B1 LaS by AM05 → cell volume (8 atoms) 195.9 Å³
NiPdSn8 [C222] by BEEF-vdW → cell volume (20 atoms) 498.7 Å³
Y3Rh2Pt [P4/mmm] by hybrid DFT (HSE06) → cell volume (6 atoms) 121.5 Å³
HfTiBS [P6_3mc] by hybrid DFT (HSE06) → cell volume (8 atoms) 115.6 Å³, volume per atom 14.45 Å³